Computed values

PdCrTe$_4$ (P2/m)
functional: HSE06 hybrid DFT
calculated band gap: 0.00 eV

LaPdSb (P6$_3$mc)
functional: r2SCAN meta-GGA
B$_0$: 83 GPa

Cs$_3$BaSr$_2$Br$_9$ (P$\bar{3}$m1)
functional: r²SCAN+rVV10
ΔE$_{hull}$: 75 meV/atom
E$_{coh}$: 3.70 eV per atom
density: 3.62 g/cm^3

Hf$_3$Ga (Pm$\bar{3}$m)
functional: r2SCAN meta-GGA
Hf-5d N(E$_F$) per eV per Hf atom: 0.78
Ga-4s N(E$_F$) per eV per Ga atom: 0.022
Ga-4p N(E$_F$) per eV per Ga atom: 0.26

CsLaCdTe3 (Cmcm)
functional: Boltzmann equation in r²SCAN+rVV10
fractional contribution of intermode tunnelling to κ$_{ph}$ at T = 300 K from the phonon Boltzmann equation in r2SCAN: 8.78 %
ratio of κ$_L$ in the most conductive direction to that in the least conductive at 300 K (Boltzmann transport, r²SCAN): 3.53
lowest directional κ$_L$ at 300 K (r2SCAN, phonon BTE): 0.38 W/m-K
mean relative phonon linewidth at 300 K (BTE, r2SCAN): 2.48 %
average lattice thermal conductivity at 300 K from the Boltzmann transport equation with r2SCAN: 0.85 W/m-K
orientationally averaged lattice contribution to the thermal conductivity for a crystallite size of 20 nm at 300 K (vdW-corrected r2SCAN): 0.527 W/m-K

Mn$_6$FeCo$_5$ (Immm)
functional: r2SCAN meta-GGA
density: 7.94 g/cm^3
decomposition energy ΔE$_d$ (compound minus competing phases): 132 meV/atom
E$_{coh}$: 4.06 eV per atom
DOS at the Fermi level: 0.56 per eV per atom

Ca$_2$ZnMoN$_4$ (Pmn2$_1$)
functional: r2SCAN meta-GGA
calculated band gap: 2.62 eV

Ca6AuN3 (P2_1/m)
functional: r2SCAN meta-GGA
ρλ along the worst axis: 935 ×10⁻¹⁶ Ω m²

Ti2S (Pnnm)
functional: r2SCAN meta-GGA
reflectivity at 450 nm: 52 %
reflectivity at 550 nm: 53 %
reflectivity at 633 nm: 56 %
reflectivity at 650 nm: 56 %

layered perovskite K$_2$La$_2$Ti$_3$O$_{10}$
functional: r2SCAN meta-GGA
magnitude of the La quadrupole coupling constant: 9.56 MHz
max. NQR freq. (La): 2.05 MHz

La$_7$Bi$_2$SbN$_2$ (I4/mmm)
functional: r²SCAN+rVV10
volume: 28.3 Å^3/atom

radium tin fluoride (RaSnF6) (R-3), at a pressure of 12 GPa
functional: SOGGA11-X
calculated smallest direct gap: 10.21 eV

Zn2HfCl8 (C2/m)
functional: r²SCAN+rVV10
ΔE$_{hull}$: 50 meV/atom
E$_{coh}$: 3.58 eV per atom
density: 3.43 g/cm^3
formation energy per atom including spin-orbit coupling: -1.711 eV per atom

La$_8$SiBi$_3$Te$_4$ (R$\bar{3}$m)
functional: r²SCAN+rVV10
bare intraband plasma frequency ħω_p: 3.39 eV
lowest plasmon frequency: 1.01 eV
width of the transparent region above the plasmon frequency: 0.16 eV
solar absorptance α$_s$ (opaque): 65 %
VLT (10 nm film): 46 %
spectral extent of optical hyperbolicity: 0.00 eV

SrGeOsO$_6$ (C2)
functional: r2SCAN meta-GGA
ΔE$_{hull}$: 14 meV/atom
E$_{coh}$: 5.30 eV per atom
density: 6.14 g/cm^3
formation energy per atom including spin-orbit coupling: -1.878 eV per atom

ordered Hg$_{0.5}$Zn$_{0.5}$Se (R3m)
functional: HSE06 hybrid DFT
calculated band gap: 0.76 eV

K$_2$NpSbTe$_4$ (P2/m)
functional: r²SCAN+rVV10 shifted to the HSE06 gap
long-wavelength index of refraction: 2.90
optical dielectric constant: 8.43
index of refraction at 589 nm: 3.58
zero-frequency electronic birefringence Δn(0): 0.364
589 nm birefringence: 0.785
direct absorption onset at α = 1 μm⁻¹: 2.00 eV

SrHf$_4$S$_8$ (R$\bar{3}$m)
functional: r2SCAN meta-GGA
enthalpy of formation: -1.92 eV per atom

NaTm(SO4)2 (P21/m), at 300 K
functional: r2SCAN meta-GGA
phonon thermal conductivity: 1.7 W/m-K
isotopically pure lattice thermal conductivity: 1.7 W/m-K
lattice thermal conductivity at a crystallite size of 100 nm: 1.4 W/m-K
lattice thermal diffusivity (D$_{lat}$): 0.77 mm²/s
constant-volume heat capacity: 2.20 MJ/(m³ K)
heat-capacity-weighted anharmonic phonon linewidth as a percentage of frequency: 4.2

Ca$_2$AgZn$_3$Sn$_4$ (C222)
functional: optB86b-vdW
density of states N(E) averaged over approximately E$_F$ ± 0.4 eV: 0.259 states/eV per atom

Cu$_2$Au$_3$Al$_2$ (C2/m)
functional: r2SCAN meta-GGA
Cu 3d orbital occupancy per atom: 9.8
DOS-weighted average of E − E$_F$ over occupied Cu 3d states: -3.35 eV
Au 5d orbital occupancy per atom: 9.7
DOS-weighted average of E − E$_F$ over occupied Au 5d states: -5.25 eV
Al 3p orbital occupancy per atom: 2.6
DOS-weighted average of E − E$_F$ over occupied Al 3p states: -4.48 eV

C$_{18}$H$_8$B$_2$N$_4$S$_4$ (P$\bar{1}$)
functional: r²SCAN+rVV10
B/G: 1.73
longitudinal speed of sound: 3.82 km s⁻¹
transverse speed of sound: 2.18 km s⁻¹
Debye velocity: 2.43 km s⁻¹
Debye temperature (Θ$_D$): 312 K
κ$_{ph}$,min: 0.85 W/m-K

Ta$_3$Al$_2$C(100) [P4$_1$32] deposited on SrO$_2$(001) [I4/mmm]
functional: r²SCAN+rVV10
minimum interfacial distance: 1.73 Å
interface dipole Δ: 1.86 eV

amorphous Se$_{40}$Te$_{31}$Si$_{29}$
functional: r²SCAN+rVV10
remark: a learned potential made the glass; this method failed its lab check; its conductivities tend to be low
thermal conductivity at 600 K from Allen-Feldman theory: 0.126 W/m-K